Formula & Space group & System & Functional & Remark & Result \\
\hline
Ta$_2$WN$_3$ & P3 & -4.5% biaxial strain in the (0001) plane & DFT-r2SCAN & - & out-of-plane strain ε$_⊥$ for the (0001) orientation 3.443 % \\
LaYMg & Cmcm & - & DFT-r2SCAN & - & mean atoms-in-molecules (AIM) basin volume for La 35.8 Å3; mean atoms-in-molecules (AIM) basin volume for Y 28.3 Å3; mean atoms-in-molecules (AIM) basin volume for Mg 30.4 Å3 \\
PbI2 on GeBi2Te4 & - & - & r²SCAN+rVV10 with HSE06 band edges & - & conduction band lineup (top layer measured from the bottom layer) 0.431 eV \\
Zr$_2$MoO$_7$ & P-1 & - & r²SCAN+rVV10 & - & calculated density 5.35 g/cm3; formation energy with respect to competing phases 43 meV atom⁻¹; atomization energy per atom 6.87 eV per atom \\
(In$_2$O$_3$)$_{0.342}$(ZnO)$_{0.295}$(SnO$_2$)$_{0.242}$(HfO$_2$)$_{0.121}$ glass & - & - & r²SCAN+rVV10 & a learned potential made the glass & mass density (ρ) 6.90 g/cm3 \\
FeGa$_2$ & Fm-3m & - & DFT-r2SCAN & not the ground state; doubtful & bulk modulus K 128 GPa \\
K$_3$PtH$_5$ & P4/mbm & platinum-site gold, 1 in 4 & SCAN & - & total spin moment per cell 1 Bohr magnetons; max. atomic spin moment m$_s$ 0.080 Bohr magnetons \\
In$_4$Sn$_3$ & R-3m & - & DFT-r2SCAN & - & density of states at the Fermi energy 0.51 per eV per atom \\
Hf$_2$MoPt & Fm-3m & hafnium-site zirconium, 6.25% Zr & DFT-PBEsol & - & density of states within about 0.4 eV of the Fermi energy 0.415 states/eV per atom \\
Sc$_6$CP$_2$ & P2$_1$/c & - & DFT-r2SCAN & - & magnetisation μ$_{0M}$ 0.11 T; spin polarization of the density of states at the Fermi level 10 % \\
Gd$_4$Te$_3$Se$_4$ & C2/m & - & DFT-HSE06 & - & computed direct gap E$_g$^dir 2.22 eV; computed band gap including spin-orbit coupling 2.04 eV \\
Fm-3m Al(100) on I4/mmm Ca4P2O(001) & - & - & r²SCAN+rVV10 & - & shortest interatomic distance across the interface 2.48 Å; dipole potential step across the interface 2.06 eV \\
Zr$_2$IrGa$_8$ & P4/mmm & - & DFT-r2SCAN & - & number of 4p electrons per gallium atom in filled states 2.0; occupied Ga 4p band centre relative to E$_F$ -4.21 eV \\
Ca2GeSiN4 & I-4 & C on N's site & r²SCAN with HSE06 band edges & - & ZPL of the conduction-band-to-defect transition (initial charge state 0) 3.11 eV; Franck-Condon shift d$_{FC}$ for capture of an electron by a center of charge 0 0.73 eV; average phonon energy for electron capture in charge state 0 67 meV; classical electron capture barrier for charge state 0 1.93 eV; peak photon energy emitted if electron capture by the 0 charge state is radiative 2.38 eV; emission linewidth at room temperature for electron capture by the 0 charge state 0.56 eV \\
Cs$_2$NaCmCl$_6$ & Fm-3m & - & r²SCAN+rVV10 shifted to the HSE06 gap & - & threshold energy for direct absorption of 10 per micrometer 6.58 eV; coefficient of direct absorption for 589 nm light 0.00 per μm; limiting efficiency of a 0.5-micrometre-thick solar cell based on the direct absorption spectrum 0.0 % \\
Ti$_4$AlC$_2$As & P-6m2 & - & DFT-r2SCAN & - & bulk modulus K 157 GPa \\